Calculations on the NbC/AlN/GaN heterostructure under −2.3% strain with an 11-monolayer barrier and In in channel monolayer 3 with DFT (PBEsol) (remark: planes in order from the GaN) yield a sheet concentration N_s of 18.9 10¹²/cm², a mean energy barrier height of 2.12 eV, a minimum nitride-plane buckling of 0.60 Å, a depth of the 2DEG of 5.76 Å and a subband spacing of 1.17 eV.